Calculated properties

## orthorhombic WPt2 in Immm
Eliashberg theory (on r²SCAN's linear response, with PBEsol's spin-orbit correction) results
λ⟨ω²⟩ (r2SCAN, with any SOC correction): 127 meV²
Allen–Dynes logarithmic average frequency: 14.3 meV